[r2SCAN] cubic LaScMg2 (Fm-3m, No. 225): unit cell volume = 436.0 Å³, number of atoms in the cell = 16
[r2SCAN] rhombohedral Mg2Zn2S3Te (R3m, No. 160): unit cell volume (hexagonal axes) = 561.8 Å³, number of formula units Z = 3
[PBEsol] tetragonal TaRu5Si4 (P4/mmm, No. 123): unit cell volume (10 atoms) = 129.2 Å³
[LDA] monoclinic scandium phosphate (P21/c, No. 14): unit cell volume (12 atoms) = 108.0 Å³, volume per atom = 9.003 Å³
[r2SCAN] monoclinic Tl2Ga2S3Se (Pm, No. 6): unit cell volume = 191.8 Å³, number of atoms in the cell = 8
[SCAN] PbGe3 (I-42d): unit cell volume = 431.3 Å³, number of formula units Z = 4
[r2SCAN] orthorhombic Ba8RhPd3 (C222, No. 21): unit cell volume (24 atoms) = 1083 Å³, volume per atom = 45.14 Å³
[r2SCAN+SOC] monoclinic Ca4Sn2Te7Se (Pm, No. 6): unit cell volume = 452.2 Å³, number of formula units Z = 1